{"compound": "Zr₃Co₆Ga₂", "space_group": "#229", "method": "r²SCAN with spin–orbit coupling", "net spin magnetization [T]": 0.55}
{"compound": "La₆Ga₂Ge", "space_group": "#71", "method": "DFT-r2SCAN", "resistivity–mean free path product along the worst axis [×10⁻¹⁶ Ω m²]": 46.0, "spin polarisation of the current [%]": 10}
{"compound": "a-La₁₉.₁Si₉.₉Ta₆.₄O₆₄.₅", "method": "r²SCAN+rVV10", "remark": "a learned potential made the glass", "material density [g cm⁻³]": 5.774, "elastic modulus [GPa]": 81.435, "mean coordination of the cations": 6.075, "average bond length d_avg [Å]": 2.256, "per-atom formation energy [eV per atom]": -3.473}
{"compound": "Sn₅C₄O", "space_group": "#71", "method": "DFT-HSE06", "electronic density of states near the Fermi level (within about 0.2 eV) [states/eV per atom]": 0.120}
{"compound": "C₆H₈FNO₂", "space_group": "#19", "method": "r²SCAN+rVV10", "energy above the convex hull [meV/atom]": 364, "cohesive energy per atom [eV per atom]": 4.55, "D_calc [g cm⁻³]": 1.72}
{"compound": "Sc₆GeAs₃P₂", "space_group": "#12", "method": "DFT-r2SCAN", "occupation n_3d per Sc atom": 1.8, "occupation n_4s per Ge atom": 1.5, "occupied Ge 4s band center relative to the Fermi level [eV]": -7.92, "occupation n_4p per Ge atom": 3.2, "occupied Ge 4p band center relative to the Fermi level [eV]": -1.42, "occupation n_4s per As atom": 1.6}
{"compound": "K₃Cu₃P₂", "space_group": "#166", "method": "DFT-PBEsol", "formation energy from the elements [eV per atom]": -0.3}
{"compound": "CrRhPdPt", "space_group": "#99", "method": "DFT-r2SCAN", "unsigned on-site spin magnetic moment (Cr, w/ SOC) [μB]": 2.67}
{"compound": "Tl₂Zn₃Mo₆O₁₆", "space_group": "#166", "system": "(0001) face", "method": "DFT-r2SCAN", "γ_surf [J/m^2]": 0.0}
{"compound": "K4PbF6", "space_group": "R-3c", "system": "holes", "method": "HSE06 with spin–orbit coupling", "remark": "The holes are so heavy that they may hop rather than move in bands, which the calculation assumes", "thermopower S with 1e+18 carriers/cm³ at 300 K [μV/K]": 743, "thermopower S with 1e+19 carriers/cm³ at 300 K [μV/K]": 545, "thermopower S with 1e+20 carriers/cm³ at 300 K [μV/K]": 348, "thermopower S with 1e+21 carriers/cm³ at 300 K [μV/K]": 163}
{"compound": "wurtzite-derived zinc silicon nitride", "method": "DFT-r2SCAN", "stiffness coefficient c44 [GPa]": 120, "stiffness coefficient c55 [GPa]": 102, "stiffness coefficient c66 [GPa]": 134}
{"compound": "ZnMnF₄", "space_group": "#14", "system": "temp. 300 K", "method": "r²SCAN+U", "cubic anharmonic force as a percentage of the harmonic force at classical thermal displacements": 22, "100 × τ_4ph⁻¹/τ_total⁻¹ for heat-carrying modes": 13, "percentage of lattice thermal conductivity from wave-like tunnelling": 12}
{"compound": "ZrO2", "space_group": "P42/nmc", "system": "Mo on Zr's site, in the growth that favours it most", "method": "r²SCAN with HSE06 band edges", "ΔEf(q = +2) with the Fermi energy at the VBM [eV]": -5.13, "ΔEf(q = +1) with the Fermi energy at the VBM [eV]": -2.23, "ΔEf(q = 0) with the Fermi energy at the VBM [eV]": 0.92, "ΔEf(q = -1) with the Fermi energy at the VBM [eV]": 6.01, "ΔEf(q = -2) with the Fermi energy at the VBM [eV]": 11.38}
{"compound": "CaAgRhF₆", "space_group": "#102", "method": "DFT-r2SCAN", "remark": "signs depend on the cell's orientation", "linear electrooptic coefficient r13 (electronic only) [pm/V]": 5.66, "linear electrooptic coefficient r51 (electronic only) [pm/V]": 5.64, "linear electrooptic coefficient r33 (electronic only) [pm/V]": -0.85}
{"compound": "La₆IrAg₂", "space_group": "#14", "method": "DFT-r2SCAN", "lanthanum 5d density of states at the Fermi energy per eV per lanthanum atom": 1.16, "lanthanum 4f density of states at the Fermi energy per eV per lanthanum atom": 0.12, "iridium 5d density of states at the Fermi energy per eV per iridium atom": 0.18, "silver 4d density of states at the Fermi energy per eV per silver atom": 0.046}
{"compound": "Ti₃TaMo₈", "space_group": "#71", "method": "DFT-r2SCAN", "L* value": 81, "a*": 1, "b* coordinate in CIELAB colour space": -1, "chroma in the CIE L*a*b* colour space": 1}